Sc3PtGe3 (space group C2/m) | r2SCAN meta-GGA | average Sc Bader charge 1.54 e | average Pt Bader charge -1.53 e | average Ge Bader charge -1.03 e
tetragonal Sc-Co-Ru compound Sc4Co3Ru (space group P4/mmm) | r2SCAN meta-GGA | density 6.03 g/cc | signed distance to the hull of all other phases (positive above) 5 meV per atom | cohesive energy of the solid 4.94 eV per atom | Fermi-level density of states 0.37 per eV per atom